{"formula": "tetragonal CoMoNi2", "sg": "No. 119", "xc": "r2SCAN meta-GGA", "mean Co spin moment together with the spin it induces in its surroundings [μ_B]": 0.85}
{"formula": "orthorhombic HfNTi", "sg": "No. 31", "xc": "r2SCAN meta-GGA", "L* value": 75, "color coordinate a*": 0.00, "b*": -1, "C*": 1}